Simulation summary

Q: What does r²SCAN+rVV10 give for the (10-1) surface of KCeGeSe4 (P21) (ending in Ce over Se)?
A: The γ$_{surf}$ is 0.42 J/m².

Q: What does DFT (r2SCAN) give for a Sr$_2$FeCrAsO$_3$(201) slab (P4/nmm, No. 129) (remark: perhaps lowered by a distortion)?
A: The γ$_{surf}$ is 1.13 J/m².

Q: What does PET-OMat-S (machine-learned potential) give for a Cr$_3$Si$_4$(110) slab (I4/mmm, No. 139) (8.5 Å thick film)?
A: The γ$_{surf}$ is 1.80 J/m².

Q: What does DFT (r2SCAN) give for a Nb$_4$ZnSi(100) slab (P4/mcc, No. 124)?
A: The γ$_{surf}$ is 2.42 J/m².

Task: estimate the DFT (r2SCAN) result for a delafossite EuCuO$_2$(10$\bar{1}$1) slab (a half-occupied layer of Eu termination above O).
Answer: γ$_{surf}$ 1.28 J/m²

Task: estimate the DFT (r2SCAN) result for a SrMg$_2$Au(041) slab (Cmcm, No. 63).
Answer: γ$_{surf}$ 0.70 J/m²

Q: What does DFT (PBEsol) give for a NbNi$_2$Al(110) slab (P4/mmm, No. 123) (9.8 Å thick film)?
A: The γ$_{surf}$ is 2.21 J/m².

Task: estimate the DFT (r2SCAN) result for a Na$_4$ZnO$_3$(11$\bar{1}$) slab (Cc, No. 9) (remark: may be polar).
Answer: γ$_{surf}$ 0.69 J/m²

Task: estimate the DFT (r2SCAN) result for a PbZn$_8$Sn$_3$O$_{16}$(010) slab (P2, No. 3).
Answer: γ$_{surf}$ 1.16 J/m²

Q: What does r²SCAN+rVV10 give for a TlGaTe$_2$(110) slab (I4/mcm, No. 140) (a half-occupied layer of Tl termination above Te)?
A: The γ$_{surf}$ is 0.31 J/m².

Q: What does MACE-MPA-0 (machine-learned potential) give for the (10-10) surface of Nb2Co3Sn (P63/mmc) (8.6 Å film)?
A: The γ$_{surf}$ is 2.23 J/m².

Q: What does MACE-MPA-0 (machine-learned potential) give for a La$_4$Sc(110) slab (I4/mmm, No. 139) (5.1 Å thick film)?
A: The γ$_{surf}$ is 0.65 J/m².

Task: estimate the r²SCAN+SOC result for an AuAlS$_2$(001) slab (C2/c, No. 15) (8.8 Å thick film).
Answer: γ$_{surf}$ 0.37 J/m²

Q: What does hybrid DFT (HSE06) give for a SrCa$_2$Au(010) slab (Pnma, No. 62) (14.9 Å thick film) (remark: doubtful: it includes the strain energy of another functional's geometry)?
A: The γ$_{surf}$ is 0.44 J/m².

Q: What does DFT (r2SCAN) give for a CuGaAl$_4$Se$_8$(101) slab (P$\bar{4}$2m, No. 111) (2 Se termination above 2 Al)?
A: The γ$_{surf}$ is 0.61 J/m².

Task: estimate the DFT (r2SCAN) result for the (011) surface of Sc4IrAl3 (Pmmm).
Answer: γ$_{surf}$ 1.62 J/m²